Calculations on TeSe (space group No. 1) with optB86b-vdW yield an interchain binding energy of 219 meV/Å and an excess energy of a freestanding 1D chain over the lowest-energy crystal of 221 meV/Å.